Computed values

| crystal | symmetry | system | theory | remark | result |
|---|---|---|---|---|---|
| cubic Nd6Mg23C | Fm-3m | - | r2SCAN meta-GGA | - | imaginary part of the dielectric constant due to interband transitions at 3 eV 8.9; imaginary part of the dielectric constant due to interband transitions at 5 eV 2.7 |
| tetragonal Nb14MoAl | P4/mmm | - | r2SCAN meta-GGA | - | number of electrons in occupied 4d states per Nb atom 4.2; niobium 4d band centre (filled states only, Fermi level at zero) -1.77 eV; number of electrons in occupied 4d states per Mo atom 5.2; molybdenum 4d band centre (filled states only, Fermi level at zero) -2.00 eV; number of electrons in occupied 3p states per Al atom 2.2; aluminum 3p band centre (filled states only, Fermi level at zero) -2.62 eV |
| MoAs | P-6m2 | - | r2SCAN meta-GGA | - | size of the As NMR quadrupolar coupling C_Q 12.6 MHz; frequency of the uppermost As NQR line 6.31 MHz |
| non-crystalline HfO2 | - | N-for-O substitution, mean over sites, Fermi level at the valence band's top, against N2 molecules and O2 molecules | r2SCAN meta-GGA | the same calculation in HSE06 failed its lab check; a learned potential made the glass | E_f (q = +1) 4.05 eV; E_f (q = 0) 5.25 eV; E_f (q = -1) 6.42 eV |
| cubic NbPtGa | F-43m | conduction electrons | HSE06+SOC | - | thermopower S with 1e+18 carriers/cm³ at 600 K -514 uV/K; thermopower S with 1e+19 carriers/cm³ at 600 K -318 uV/K; thermopower S with 1e+20 carriers/cm³ at 600 K -145 uV/K; thermopower S with 1e+21 carriers/cm³ at 600 K -63 uV/K |
| C18H17BrOTi | P-1 | - | r²SCAN+rVV10 | - | ⟨q_Bader⟩(Ti) 1.76 e; ⟨q_Bader⟩(H) 0.07 e; ⟨q_Bader⟩(C) -0.06 e; ⟨q_Bader⟩(O) -1.18 e; ⟨q_Bader⟩(Br) -0.68 e |
| monoclinic RbCr3O8 | C2/m | - | r²SCAN+U | - | Δa/a_0 in percent at a ΔV/V_0 of 1% 0.51; per cent change in b-axis length for a unit-cell volume change of 1 per cent 0.00; percent change in lattice parameter c per 1% change in volume 0.45 |
| TbRh3C | Pm-3m | - | r2SCAN meta-GGA | - | volume 14.3 Å3/atom |
| Ti3P-type Nb3Si | P4_2/n | - | r2SCAN meta-GGA | - | mean Bader atomic volume of niobium 16.6 Å³; mean Bader atomic volume of silicon 18.3 Å³ |
| tetragonal MgAs4(100) deposited on tetragonal CdZnTe2(100) [zincblende (110)] | - | - | r²SCAN+rVV10 | - | ideal work of separation (W_sep) 0.27 J/m²; shortest interatomic distance across the interface 2.68 Å; interfacial dipole shift -0.40 eV |
| CaPtF6 | R-3 | - | r²SCAN+SOC | - | SOC-induced split-off energy of the valence band 0.69 eV; valence-band spin splitting 0.00 meV; valence-band spin-splitting strength α_v 0.00 eV Å; conduction-band spin splitting Δ_c 0.00 meV; linear spin-splitting coefficient of the conduction band 0.00 eV Å |
| cubic CaCu3Sn4O12 | Im-3 | neutral Sn-site vacancy, 40-atom cell | DD-r²SCANH | doubtful | computed widest band gap in the vicinity of the Fermi level 1.318 eV |